First-principles data

Formula & Space group & Theory & Result \\
\hline
monoclinic BaZrMoN4 & P2_1/m, no. 11 & DFT (r2SCAN) & energy above hull 63 meV/atom; cohesive energy 5.74 eV/atom; density 5.35 g/cm³ \\
C6H10N2S2 & C2/c & r2SCAN+rVV10 & shear modulus 7.1 GPa; Young's modulus 18.3 GPa; Poisson ratio 0.28; density 1.50 g/cm³; hydrostatic bulk modulus 13.4 GPa; universal anisotropy index 0.50 \\
rhombohedral MgCrF6 & R-3, no. 148 & r2SCAN+U & quadrupole coupling size (Cr) 38.2 MHz; highest NQR line (Cr) 19.1 MHz; field gradient Vzz (F) 11.2 ×10²¹ V/m²; field gradient's asymmetry (F) 0.23 \\
triclinic LiAgSc2Se3Te & P1, no. 1 & DFT (r2SCAN) & density 4.136 g/cm³; mean distance to the nearest neighbour 2.611 Å; lattice constant a 6.112 Å; lattice constant b 6.157 Å; lattice constant c 7.456 Å; mean distance from the Sc site to its 4 nearest neighbours 2.624 Å \\